Computed values

Q: What does r²SCAN give for a single copper impurity atom in hexagonal Nb5Si2N8 in P-6m2?
A: The ΔH_sol(Cu) is 0.91 eV, the heat of solution of copper at its solubility limit is 0.91 eV, the lattice volume change per dissolved copper atom is -0.7 Å³ and the excess of the dissolution enthalpy at saturation over its element-referenced value is 0.00 eV.

Q: What does r²SCAN give for BaSr2Pt in Cc?
A: The Ba 5p orbital occupancy per atom is 6.0, the EF-referenced center of mass of the occupied Ba 5p partial DOS is -14.28 eV, the Pt 5d orbital occupancy per atom is 9.6 and the EF-referenced center of mass of the occupied Pt 5d partial DOS is -2.95 eV.

Task: estimate the r2SCAN with HSE06 band edges result for the Sc vacancy in tetragonal ScLiO2 in I41/amd (remark: further charges may be stable).
Answer: photoluminescence linewidth at 300 K for recombination of a conduction-band electron with the defect in charge state -2 0.75 eV

Q: What does r²SCAN give for monazite-type CrSrO4?
A: The vibrational Helmholtz energy A_vib at 50 K is 71 meV/atom, the vibrational Helmholtz energy A_vib at 100 K is 69 meV/atom, the vibrational Helmholtz energy A_vib at 200 K is 57 meV/atom, the vibrational Helmholtz energy A_vib at 298 K is 37 meV/atom, the vibrational Helmholtz energy A_vib at 600 K is -58 meV/atom and the vibrational Helmholtz energy A_vib at 1000 K is -239 meV/atom.

Task: estimate the r2SCAN+U result for trigonal PuHgTlBr6 in P-31c.
Answer: ΔE_hull 47 meV/atom and calculated density 5.56 g/cm³

Task: estimate the GGA-PBEsol result for orthorhombic Zn4SSe3 in Amm2 (-1% uniaxial deformation along [010]).
Answer: harmonic average of the effective mass of holes over crystal directions 0.265 m_0, strain energy 0.625 meV/atom and uniaxial stress (+ tensile, − compressive) -0.835 GPa

Q: What does HSE give for As on N's site next to interstitial Ga in wurtzite GaN in P63mc?
A: The E(3+/+) - E_VBM is 2.00 eV and the E_CBM - E(3+/+) is 1.20 eV.

Task: estimate the r²SCAN result for monoclinic Mn2RuBi3O9 in C2/m.
Answer: Mn-site bond length averaged over the 6 nearest neighbours 1.978 angstrom

Q: What does RPBE give for cubic TaC?
A: The K0 is 314 GPa.
As measured, it has a bulk modulus of 330 GPa (298 K, isothermal).

Task: estimate the r²SCAN result for orthorhombic Ga4RhCoY2 in Amm2.
Answer: avg. Bader vol. (Y) 15.3 Å³, avg. Bader vol. (Co) 16.5 Å³, avg. Bader vol. (Rh) 21.4 Å³ and avg. Bader vol. (Ga) 18.3 Å³

Task: estimate the r²SCAN result for orthorhombic CuIrZr4 in Cmmm.
Answer: min. optical phonon freq. at Γ (imag. as negative) 65.24 cm^-1

Task: estimate the r²SCAN result for Pb5SSe3Te in R3m.
Answer: min. optical phonon freq. at Γ (imag. as negative) 12.84 cm^-1

Task: estimate the r2SCAN with HSE06 band edges result for an Al antisite on the Ca site in brownmillerite-type Al2Ca2O5 (under the most favorable growth conditions for the defect).
Answer: charge-state +1 formation energy (EF at the VB maximum) -1.58 eV and charge-state -1 formation energy (EF at the VB maximum) 7.95 eV

Q: What does HSE06+SOC give for mobile holes (h⁺) in tetragonal ZrHf7O16 in I-4m2?
A: The thermoelectric power at 900 K and a carrier density of 1e+18 cm⁻³ is 892 μV/K, the thermoelectric power at 900 K and a carrier density of 1e+19 cm⁻³ is 694 μV/K, the thermoelectric power at 900 K and a carrier density of 1e+20 cm⁻³ is 496 μV/K and the thermoelectric power at 900 K and a carrier density of 1e+21 cm⁻³ is 299 μV/K.

Task: estimate the r²SCAN result for tetragonal GaZr5Sb2 in I4/mcm.
Answer: imaginary dielectric function ε2 (interband only) at 0.5 eV 68, imaginary dielectric function ε2 (interband only) at 0.75 eV 49, imaginary dielectric function ε2 (interband only) at 1 eV 33, imaginary dielectric function ε2 (interband only) at 1.25 eV 26, imaginary dielectric function ε2 (interband only) at 1.5 eV 18 and imaginary dielectric function ε2 (interband only) at 2 eV 14

Task: estimate the r2SCAN+rVV10 result for BaAgAsS4 in I-4.
Answer: calculated density 3.65 g/cm³

Q: What does r²SCAN give for hexagonal In3PtY3Si2 in P-62m?
A: The unscreened Drude plasma frequency ħω_p is 3.31 eV, the minimum unscreened plasma energy over polarizations is 2.97 eV, the energy of the lowest plasmon mode is 13.78 eV, the percentage of solar radiation absorbed by an opaque slab is 49 %, the luminous transmittance of a 10 nm thick film is 20 % and the width of the photon-energy range with hyperbolic dispersion is 0.00 eV.

Task: estimate the r²SCAN result for orthorhombic Pd2YLa in Amm2.
Answer: average volume per atom 23.9 Å³ per atom

Q: What does r2SCAN+rVV10 give for trigonal MoW2Se4S2 in P3m1?
A: The W–S nearest-neighbor distance is 2.43 angstrom, the Mo–Se nearest-neighbor distance is 2.52 angstrom and the W–Se nearest-neighbor distance is 2.52 angstrom.

Q: What does HSE give for YInTe3 in Ama2?
A: The calculated minimum vertical gap between the valence and conduction bands is 1.58 eV, the calculated fundamental gap including spin–orbit effects is 1.19 eV and the calculated direct gap Eg,dir with spin-orbit coupling included is 1.28 eV.

Task: estimate the r²SCAN result for La8PdSn2 in C2/m.
Answer: PDOS(EF) of lanthanum 5d orbitals per eV per atom of La 0.95, PDOS(EF) of lanthanum 4f orbitals per eV per atom of La 0.097, PDOS(EF) of palladium 4d orbitals per eV per atom of Pd 0.19, PDOS(EF) of tin 5s orbitals per eV per atom of Sn 0.022 and PDOS(EF) of tin 5p orbitals per eV per atom of Sn 0.19

Q: What does GGA-PBEsol give for tetragonal CoCs2ClF5 in I4mm (remark: doubtful)?
A: The average volume per atom is 20.7 Å³ per atom.

Task: estimate the r²SCAN result for hexagonal Al3AgTa2 in P63/mmc.
Answer: ratio of absorption cross-section to particle volume for a small sphere suspended in water at wavelengths of 400 to 700 nm 12 μm²/μm³ and ratio of absorption cross-section to particle volume for a small sphere suspended in water at wavelengths of 700 to 1350 nm 4.5 μm²/μm³

Task: estimate the r²SCAN result for monoclinic As2Se3 in P21/c.
Answer: VBM shift per unit temperature at 300 K excluding lattice expansion 0.27 meV/K, zero-point renormalization of the valence band maximum at fixed lattice parameters 31 meV and electron–phonon renormalisation of the valence band maximum at 300 K with fixed lattice parameters 93 meV

Task: estimate the r²SCAN result for tetragonal AlZnCa4 in P4/mmm.
Answer: volume scaling exponent of the magnetic moment -7.67 and bulk modulus (K) 26.0 GPa

Task: estimate the r²SCAN result for monoclinic Nb2O5 in C2/m.
Answer: min. optical phonon freq. at Γ (imag. as negative) 86.77 cm^-1, orientationally averaged electronic relative permittivity εr,∞ 3.977 and n∞ (orientational average) 1.994
Experimentally, Nb2O5 (B, C2/c) has a refractive index of 2.64 (at 632.8 nm).

Q: What does GGA-PBEsol give for V substituting for Ge in MgGeAs2 in I-42d (1 in 8)?
A: The calculated electronic gap between occupied and empty levels is 0.045 eV.

Q: What does r²SCAN give for Ag4AuZn5 in P4/mmm?
A: The shear elastic modulus is 22.8 GPa, the E is 64.1 GPa, the Poisson's ratio σ is 0.41, the calculated density is 10.2 g/cm³, the bulk modulus (K) is 113 GPa and the universal elastic anisotropy index is 24.

Q: What does HSE06+SOC give for mobile holes (h⁺) in cubic PtTiSi in F-43m?
A: The peak thermoelectric power factor per relaxation time at 300 K is 13 ×10¹⁰ W/(m K² s), the peak thermoelectric power factor per relaxation time at 600 K is 37 ×10¹⁰ W/(m K² s) and the peak thermoelectric power factor per relaxation time at 900 K is 64 ×10¹⁰ W/(m K² s).

Task: estimate the r2SCAN+rVV10 result for P42/nmc ZrO2(100) on Ama2 Sr2SnS4(100).
Answer: ideal work of separation (W_sep) 0.906 J/m², shortest nearest-neighbor distance across the interface 2.43 angstrom and potential step due to the interface dipole 0.533 eV

Task: estimate the r2SCAN+rVV10 result for substitutional Te on the At site in monoclinic PbAt2 in C2/m (1 out of 24).
Answer: lattice parameter a 7.901 angstrom, length of lattice vector b 4.585 angstrom, c 7.745 angstrom, mean distance between the dopant and its 3 nearest neighbours 3.072 angstrom and ΔV_atom/V_atom -1.723 %

Task: estimate the r²SCAN result for monoclinic Ta2Y2C3 in C2/m.
Answer: density of states at the Fermi energy including spin-orbit interaction 0.36 per eV per atom and spin-orbit-corrected cohesive energy E_coh 7.16 eV/atom